DFT results

Within r²SCAN+rVV10, RbH (Pm-3m, No. 221) (face: (1 1 1)) is found to have a γ_(111) for the most stable termination of 0.32 J/m².